DFT-r2SCAN run on D019 Al3Ti finished: temperature coefficient of resistivity at 300 K = 0.40 % per K, specific electrical resistance at 77 K = 2.2 μΩ-cm, 8 nm wire resistivity at 300 K along the best of three axes = 26 μΩ-cm, current-weighted electron mean free path at 300 K = 5.9 nm, Drude momentum relaxation time at 300 K = 10 fs, electron thermal conductivity ke at 300 K (WF law) = 32 W/m-K
PBEsol with spin–orbit coupling run on LaAuIn intermetallic (P-62m) finished: temperature coefficient of resistivity at 300 K = 0.34 % per K, specific electrical resistance at 77 K = 10 μΩ-cm, 8 nm wire resistivity at 300 K along the best of three axes = 38 μΩ-cm, current-weighted electron mean free path at 300 K = 6.5 nm, Drude momentum relaxation time at 300 K = 15 fs, electron thermal conductivity ke at 300 K (WF law) = 15 W/m-K
DFT-r2SCAN run on 312 MAX phase C2SnTi3 finished: temperature coefficient of resistivity at 300 K = 0.45 % per K, specific electrical resistance at 77 K = 1.3 μΩ-cm, 8 nm wire resistivity at 300 K along the best of three axes = 29 μΩ-cm, current-weighted electron mean free path at 300 K = 12 nm, Drude momentum relaxation time at 300 K = 20 fs, electron thermal conductivity ke at 300 K (WF law) = 47 W/m-K
PBEsol with spin–orbit coupling run on Ir (P63/mmc) finished: temperature coefficient of resistivity at 300 K = 0.36 % per K, specific electrical resistance at 77 K = 1.4 μΩ-cm, 8 nm wire resistivity at 300 K along the best of three axes = 13 μΩ-cm, current-weighted electron mean free path at 300 K = 5.5 nm, Drude momentum relaxation time at 300 K = 8.4 fs, electron thermal conductivity ke at 300 K (WF law) = 78 W/m-K